r2SCAN + spin-orbit coupling run on Mn2FeIr9 (P4/mmm, no. 123) finished: local orbital moment on Mn for spin quantisation along the c axis = 0.067 μB, orbital magnetic moment of manganese with spins along [110] = 0.069 μB
r2SCAN + spin-orbit coupling run on BaCoAuP (P4/nmm, no. 129) finished: mL(Co) with spins along the a direction = 0.011 μB
r2SCAN + spin-orbit coupling run on Fe2NiZn (P4mm) finished: local orbital moment on Ni for spin quantisation along the c axis = 0.031 μB
r2SCAN + spin-orbit coupling run on Sr2CrO3Cl (P4/nmm, no. 129) finished: local orbital moment on Cr for spin quantisation along the c axis = -0.024 μB, orbital magnetic moment of chromium with spins along [1 −1 0] = -0.027 μB